DFT results

With HSE06, we obtain for Vac_Zn⁰ in orthorhombic Hg2O3Zn in No. 36 (36-atom host supercell) a calculated gap between the highest occupied and lowest unoccupied levels of 0.137 eV and a largest atomic spin magnetic moment of 0.540 Bohr magnetons.
With HSE06, we obtain for Ti substituting for Lu in LuCuO2 in P63/mmc (1 in 8) a calculated gap between the highest occupied and lowest unoccupied levels of 2.779 eV, a total spin moment per cell of 1 Bohr magnetons and a largest atomic spin magnetic moment of 0.884 Bohr magnetons.
Calculations on Cd_Ag in tetragonal AgCuIn2Te4 in No. 121 (1 of 4 replaced) with LDA yield a calculated gap between the highest occupied and lowest unoccupied levels of 0.000 eV.
With LDA, we obtain for Pb_Ge (site 1 of 3) in monoclinic ordered Sn0.4Ge0.6S0.4Se0.6 in No. 8 (1 of 9 replaced) a calculated gap between the highest occupied and lowest unoccupied levels of 0.021 eV.